Calculated properties

* Nb₃MgO₈ in Cm, no. 8, (40-1) face, 0.5 O (out of 2 O) termination above O: r2SCAN work function 4.29 eV
* Pd₂LaGe₂ in I4/mmm, no. 139, (103) face, Pd termination above Ge: r2SCAN work function 3.86 eV
* TaMoS3Te in P2/m, sheet, 3 layers: LDA (remark: doubtful) work function 5.11 eV
* Ni₂Co₇ in Cmcm, no. 63, (010) face: r2SCAN work function 4.74 eV